Calculations on monoclinic Sb2Se2Te (space group C2/m) with r²SCAN+rVV10 yield a cell volume (Z = 2) of 289.3 Å³. Calculations on tetragonal Ta-Nb-Co-Ni compound TaNbCo5Ni (space group P4/mmm) with DFT (r2SCAN) yield a unit-cell volume (8 atoms) of 93.77 Å³. Calculations on tetragonal Fe-Ir-Pd-Al compound Fe6IrPdAl8 (space group I4/mmm) with DFT (PBEsol) yield a unit-cell volume (Z = 2) of 385.8 Å³ and a volume per atom of 12.06 Å³. Calculations on monoclinic ordered Hf0.5Ti0.5O2 (space group Pc) with MACE-MPA-0 (machine-learned potential) yield a cell volume V (12 atoms) of 132.7 Å³ and a volume per atom of 11.06 Å³. Calculations on monoclinic Al2PCl2Br (space group P2/m) with DFT-LDA yield a cell volume of 297.1 Å³ and a number of formula units Z of 2. With r²SCAN+rVV10, we obtain for cubic In-Ga-Bi compound In3GaBi4 (space group P-43m) a unit cell volume of 258.7 Å³, a number of formula units Z of 1 and a volume per atom of 32.34 Å³. Calculations on WMoSe4 (space group Cm) with MACE-MPA-0+D3(BJ) (machine-learned potential) yield a cell volume of 244.8 Å³ and a number of formula units Z of 2. With DFT (r2SCAN), we obtain for ZrCu4Ag (space group F-43m) a conventional cell volume (Z = 4) of 332.9 Å³ and a volume per atom of 13.87 Å³. With DFT (PBE), we obtain for L12 Pt3Ag (space group Pm-3m) a unit cell volume of 63.71 Å³ and a number of formula units Z of 1. With DFT (PBEsol), we obtain for hexagonal LiO (space group P63/mmc) a volume of the unit cell (8 atoms) of 63.93 Å³. With DFT-LDA, we obtain for trigonal Ir-Pd compound IrPd3 (space group P-3m1) a unit cell volume of 56.56 Å³ and a number of formula units Z of 1. With DFT (r2SCAN), we obtain for wurtzite InSb a unit cell volume (4 atoms) of 140.9 Å³ and a volume per atom of 35.21 Å³. With hybrid DFT (HSE06), we obtain for rhombohedral Sc2PSe (space group R-3m) a conventional cell volume (hexagonal axes, 12 atoms) of 232.9 Å³ and a volume per atom of 19.41 Å³. With HSE06+D3, we obtain for tetragonal zinc indium tin arsenide (ZnIn2SnAs4) (space group I-42m) a unit cell volume (Z = 2) of 413.6 Å³ and a volume per atom of 25.85 Å³. With DFT (PBE), we obtain for antiperovskite K3AuO a volume of the conventional unit cell (5 atoms) of 150.2 Å³. With DFT (PBEsol), we obtain for orthorhombic Ag-In-Sn compound Ag3In3Sn2 (space group Pmm2) a volume of the conventional unit cell (Z = 1) of 179.6 Å³. Calculations on BiSbSe2S (space group R3m) with r²SCAN+rVV10 yield a conventional cell volume (hexagonal axes) of 406.5 Å³, a number of atoms in the cell of 15 and a volume per atom of 27.10 Å³. With MEAM (force field), we obtain for monoclinic Mn-Fe-Co-Ni compound Mn6Fe3Co2Ni (space group Cm) a volume of the conventional unit cell (24 atoms) of 283.3 Å³ and a volume per atom of 11.80 Å³. Calculations on tetragonal strontium tin titanium oxide (Sr2SnTiO6) (space group I4/m) with MACE-MPA-0+D3(BJ) (machine-learned potential) yield a volume of the conventional unit cell of 253.2 Å³ and a number of atoms in the cell of 20. Calculations on monoclinic W2MoS4Se2 (space group Cm) with r²SCAN+D3(BJ) yield a cell volume of 338.4 Å³ and a number of formula units Z of 2. With r²SCAN+rVV10, we obtain for monoclinic CuPTe2 (space group C2/c) a unit cell volume of 843.8 Å³ and a number of atoms in the cell of 32. Calculations on monoclinic PbCdSTe (space group Cm) with RPBE yield a unit cell volume of 232.0 Å³, a number of formula units Z of 2 and a volume per atom of 29.00 Å³. With DFT (r2SCAN), we obtain for nickeline (NiAs) a volume of the unit cell of 56.52 Å³, a number of atoms in the cell of 4 and a volume per atom of 14.13 Å³. With rev-vdW-DF2, we obtain for VSe2 (space group P63mc) a volume of the unit cell of 236.2 Å³ and a number of atoms in the cell of 12.